- TiCrCl6 [#5], freestanding sheet, 2 ML: rev-vdW-DF2 energy of cleavage 0.2 J m⁻²